Simulation summary

Compound	Symmetry	Functional	Total spin moment [μB/formula unit]
Al3C4	P63/mmc	r2SCAN	0.00